SevenNet-l3i5 (machine-learned potential) run on Mg₆PtAg₂ (P3̄m1) finished: unit cell volume (9 atoms) = 172.6 Å³, volume per atom = 19.17 Å³
r2SCAN+rVV10 run on MgMnVTe3 (P-6c2) finished: unit cell volume (12 atoms) = 291.7 Å³, volume per atom = 24.31 Å³
r²SCAN run on Pm₂Zn₆Si₃ (P6̄2m) finished: unit cell volume (11 atoms) = 195.2 Å³
r2SCAN+rVV10 run on BaPtBi (P6₃/mmc) finished: unit cell volume = 185.2 Å³, number of formula units Z = 2, volume per atom = 30.86 Å³
GGA-PBEsol run on CsTlBa₂Br₆ (R3) finished: unit cell volume (hexagonal axes, 30 atoms) = 1302 Å³
r²SCAN run on La₅AlSi₂O₁₃ (Pm) finished: unit cell volume (Z = 2) = 596.4 Å³
DFT-LDA run on AlBN₂ (P4̄m2) finished: unit cell volume (Z = 2) = 62.90 Å³
PET-OMAD-S+D3(BJ) (machine-learned potential) run on ZnHg₄Se₅ (I4̄m2) finished: unit cell volume (20 atoms) = 530.2 Å³, volume per atom = 26.51 Å³
HSE run on Li₂AgAsS₄ (I4̄2m) finished: unit cell volume (16 atoms) = 335.3 Å³, volume per atom = 20.95 Å³
MACE-MPA-0 (machine-learned potential) run on Fe₂PtCo₄Ni₂ (C2/m) finished: unit cell volume = 212.8 Å³, number of atoms in the cell = 18
SevenNet-l3i5 (machine-learned potential) run on Co₂PdNi₆ (C2/m) finished: unit cell volume (Z = 2) = 205.5 Å³
r²SCAN run on W₃Rh₂Pt (P3m1) finished: unit cell volume = 90.70 Å³, number of atoms in the cell = 6
PBE0 run on YTe3 (Cmcm) finished: unit cell volume = 487.0 Å³, number of formula units Z = 4
r²SCAN run on Sr₄CaGe₃ (I4/mcm) finished: unit cell volume (32 atoms) = 1020 Å³
r²SCAN run on monoclinic Cu₂GeS₃ (Cc) finished: unit cell volume (24 atoms) = 438.2 Å³
GGA-PBEsol run on YbBiO4 (I41/amd) finished: unit cell volume = 354.3 Å³, number of formula units Z = 4